DFT-r2SCAN predicts that a (110)-oriented Sr4MgFe3O12 surface (Im-3m) (half a plane of O termination above 2 O and Sr2Fe2O2 and, on the other side, half a plane of O termination above Sr2MgFeO2) has a mean surface excess energy per unit area of 1.28 J m-2 and a mean tensile surface stress averaged over in-plane directions of 0.2 N/m.
DFT-r2SCAN gives a (010)-oriented LaAgAs2 surface (Pbcm) (half a plane of La termination above La and 2 As and, on the other side, half a plane of La termination above 4 As) a mean surface excess energy per unit area of 1.18 J m-2 and a mean tensile surface stress averaged over in-plane directions of -0.8 N/m.